Computed values

MnCo$_4$Ni$_8$ in C2/m, #12 was studied in DFT-PBEsol, where its volume of the conventional unit cell (26 atoms) equals 273.4 Å³.